r2SCAN+rVV10 with HSE06 band edges predicts that the NaCl(100)/ZnAs2(100) interface has a valence band step from ZnAs2 to NaCl of -3.61 eV and a conduction band step from ZnAs2 to NaCl of 2.19 eV.